Computed values

r2SCAN+U gives Cu3B7O13 in F-43c (remark: the magnetic order is undecided) a largest atom-resolved magnetic moment of 0.51 μB, a μ$_{0M}$ of 0.11 T, a magnitude of the spin polarization at the Fermi level of 100 % and a ferromagnetic stabilization energy relative to the lowest competing magnetic order of 0.0 meV per magnetic atom.
r2SCAN+rVV10 gives Zn$_{0.52}$Al$_{0.25}$Ge$_{0.15}$In$_{0.08}$O$_{1.315}$ glass (remark: a learned potential made the glass) a ⟨Z*⟩ of Al of 2.71 e, a ⟨Z*⟩ of Ge of 3.34 e, a ⟨Z*⟩ of In of 3.17 e, a ⟨Z*⟩ of O of -1.92 e and a ⟨Z*⟩ of Zn of 2.10 e.
r2SCAN+rVV10 shifted to the HSE06 gap predicts that monoclinic Cs$_2$UO$_2$Br$_4$ in P2$_1$/c has a refractive index at 589 nm for light polarized at 17° to a of 1.79, a refractive index along the b axis at 589 nm of 1.85 and a principal refractive index at 589 nm (axis inclined 31° to c) of 1.85.
r2SCAN gives orthorhombic Ti$_3$MoPd$_2$ in Cmmm an unscreened free-carrier plasma energy ħω_p of 3.52 eV, a lowest of the three principal unscreened plasma energies of 3.31 eV, a lowest plasmon energy of 12.07 eV, a solar absorptance of an opaque sample of 40 %, a daylight transmission at 10 nm thickness of 15 % and a width of the hyperbolic frequency range of 0.00 eV.
r2SCAN+rVV10 gives orthorhombic CsYHgSe$_3$ in Cmcm a mean atoms-in-molecules (AIM) charge on Cs of 0.81 e, a mean atoms-in-molecules (AIM) charge on Y of 1.98 e, a mean atoms-in-molecules (AIM) charge on Hg of 0.23 e and a mean atoms-in-molecules (AIM) charge on Se of -1.01 e.
r2SCAN predicts that orthorhombic Zr$_3$CoB$_7$ in Cmcm has an unscreened free-carrier plasma energy ħω_p of 3.15 eV, a lowest of the three principal unscreened plasma energies of 2.85 eV, a lowest plasmon energy of 21.07 eV, a solar absorptance of an opaque sample of 47 %, a daylight transmission at 10 nm thickness of 26 % and a width of the hyperbolic frequency range of 0.00 eV.
r2SCAN gives tetragonal ZrRuPdSi$_2$ in I-4m2 an E$_{form}$ of -0.81 eV/atom.
r2SCAN+rVV10 predicts that triclinic C$_{12}$H$_{19}$N$_5$O$_2$ in P-1 has a n(N 2p) per atom summed over filled states of 3.2 and a nitrogen 2p band centre (filled states only, valence band top at zero) of -5.01 eV.
r2SCAN gives tetragonal Ca$_2$PdCu$_3$Ge$_4$ in P-4m2 a n(Pd 4d) per atom summed over filled states of 9.3, a band center ε_4d − E$_F$ of occupied Pd states of -3.67 eV, a n(Cu 3d) per atom summed over filled states of 9.7, a band center ε_3d − E$_F$ of occupied Cu states of -3.52 eV, a n(Ge 4s) per atom summed over filled states of 1.6 and a band center ε_4s − E$_F$ of occupied Ge states of -8.66 eV.
r2SCAN predicts that rhombohedral Ac$_2$IrHg in R-3m has a real part of the dielectric function at 633 nm of -5.8 and a dielectric loss factor ε″ at 633 nm wavelength of 17.
r2SCAN predicts that tetragonal Pd$_5$GeSi in P4/mmm has a B$_0$ of 178 GPa.
HSE06 gives monoclinic C$_7$H$_6$BNO$_3$ in P2$_1$/c a calculated smallest direct gap of 4.47 eV and a calculated SOC-corrected band gap of 4.45 eV.
HSE06+BSE gives trigonal RbPtO$_6$I in P312 (same cell size and shape as KPtO$_6$I) a lowest dipole-allowed exciton energy of 2.950 eV.
r2SCAN predicts that hexagonal Sc$_3$Hf$_3$FeBi$_2$ in P-62m has an abs(m$_{spin}$) on Fe (SOC) of 2.24 μB and a net μ$_{spin}$ (SOC) of 3.10 μB per formula unit.
r2SCAN predicts that tetragonal BaAgZnSn$_2$ in I-4m2 has a zz component of the Ba electric-field-gradient tensor in its principal axis system of 2.48 ×10²¹ V/m², a (V$_{xx}$ − V$_{yy}$)/V$_{zz}$ at the Ba site of 0.00, an unsigned quadrupole coupling constant (QCC) of Ba of 14.2 MHz, a highest nuclear quadrupole resonance frequency of barium of 7.09 MHz, a zz component of the Ag electric-field-gradient tensor in its principal axis system of -3.99 ×10²¹ V/m² and a (V$_{xx}$ − V$_{yy}$)/V$_{zz}$ at the Ag site of 0.00.
r2SCAN predicts that tetragonal Sc$_5$RhCu$_4$ in P4/mmm has a real part of the dielectric function at 633 nm of -3.3 and a dielectric loss factor ε″ at 633 nm wavelength of 7.4.
r2SCAN gives orthorhombic Zr$_2$Se in Pnnm a C$_{11}$ of 214 GPa, a C$_{12}$ of 62.8 GPa, a C$_{13}$ of 94.1 GPa, a C$_{22}$ of 192 GPa, a C$_{23}$ of 112 GPa and a C$_{33}$ of 186 GPa.
r2SCAN with HSE06 band edges gives a P-on-Si antisite defect in tetragonal CdSiP$_2$ in I-42d (under the most favorable growth conditions for the defect) an E$_{form}$ at the VBM (q = +1) of -0.25 eV, an E$_{form}$ at the VBM (q = 0) of 1.54 eV, an E$_{form}$ at the VBM (q = -1) of 3.35 eV, an E$_{form}$ at the VBM (q = -2) of 5.75 eV and an E$_{form}$ at the VBM (q = -3) of 8.32 eV.
r2SCAN+U gives Mg3Ni5O8 in R-3m (remark: without LO-TO splitting) a top zone-centre optical mode of 564 cm⁻¹.
r2SCAN gives rhombohedral Nd$_2$Ir$_7$ in R-3m a bare plasma frequency ω$_{pl}$ of 2.99 eV, an rms electron group velocity at E$_F$ of 2.68 ×10⁵ m/s, a product of resistivity and mean free path of 16.2 ×10⁻¹⁶ Ω m², a minimum plasma frequency of 2.50 eV, a maximum plasma frequency of 3.21 eV and a figure of merit ρλ along the optimal transport axis of 14.5 ×10⁻¹⁶ Ω m².
HSE06 gives Ba2YCr3O7 in Pmmm a largest sphere-integrated Cr moment magnitude of 2.84 μB.
rVV10 predicts that trigonal Pb$_2$TiS$_3$Se$_3$ in P3m1 (remark: without LO-TO splitting) has a top zone-centre optical mode of 258 cm⁻¹.
PBEsol+DMFT at 600 K with a fixed double counting, paramagnetic gives orthorhombic ScTi$_3$N$_4$ in Cmmm a PM-state E$_{gap}$ (DMFT) of 0.0 eV, a mass enhancement m*/m from DFT+DMFT of 1.19, a DMFT Sommerfeld coefficient C$_{el}$/T per formula unit of 9.0 mJ/(mol K²), a maximum root-mean-square z component of the instantaneous local moment in DMFT of 1.44 μB and a largest persistent on-site moment along one axis in the paramagnetic DMFT solution of 0.11 μB.
r2SCAN+U+rVV10 predicts that KAgCoBr4 in I-4 has an effective density of states in the valence band at room temperature of 7.4e+19 cm^-3, an energy offset ΔE to the next same-spin valence band of 0.35 eV and an energy separation between the spin-up and spin-down valence-band maxima of 0.03 eV.
r2SCAN+U predicts that rhombohedral CsNiF$_3$ in R-3m has a mean Cs on-site force constant of 47 N/m, a mean Ni on-site force constant of 220 N/m and a mean F on-site force constant of 92 N/m.
r2SCAN predicts that rhombohedral Sr$_3$CaRh$_8$ in R3m has a n(Rh 4d) per atom summed over filled states of 8.5 and a band center ε_4d − E$_F$ of occupied Rh states of -2.04 eV.
r2SCAN predicts that tetragonal BaSrCaZn in P4mm has a cell volume per atom of 40.6 A^3/atom.
r2SCAN+rVV10 predicts that orthorhombic Cs$_2$MoS$_4$ in Pnma has an E$_{form}$ of -1.19 eV/atom.
r2SCAN+rVV10 with HSE06 band edges gives a substitutional F impurity at the S site in rhombohedral P$_2$TeS$_6$ in R3 (Wyckoff position 9b at (0, 0.68, 0.14), most favourable chemical potential limit for the defect) an E$_{form}$ at the VBM (q = +1) of -0.01 eV, an E$_{form}$ at the VBM (q = 0) of 0.94 eV and an E$_{form}$ at the VBM (q = -1) of 2.29 eV.
r2SCAN gives monoclinic Ca$_2$AuGa$_3$ in Cm a cell volume per atom of 21.1 A^3/atom.
WC gives tetragonal CaCo$_2$B$_2$N in I4/mmm an average DOS within approximately ±0.4 eV of the Fermi level of 0.683 states/eV per atom, a spin polarisation near the Fermi level of -21.65 % and a maximum spin magnetic moment on a single atom of 0.235 μB.
PBEsol+DMFT gives tetragonal Mn$_5$Ir in P4/mmm a maximum PM-phase persistent d-shell moment of 2.312 μB and a maximum short-time (τ = 0) d-shell moment of 2.874 μB.